DFT results

Formula & Symmetry & Method & Result \\
\hline
BaAg2Zn & R-3m & MACE-MPA-0 (machine-learned potential) & volume of the conventional unit cell (hexagonal axes) 326.9 Å³; number of atoms in the cell 12 \\
SnGeS3 & P-31m & rev-vdW-DF2 & volume of the conventional unit cell 230.4 Å³; number of atoms in the cell 10; volume per atom 23.04 Å³ \\
Zr3AlCN & P-3m1 & r²SCAN & volume of the conventional unit cell 185.5 Å³; number of atoms in the cell 12 \\
Li5PTe & P4/mmm & PBEsol & volume of the conventional unit cell 117.2 Å³; number of formula units Z 1 \\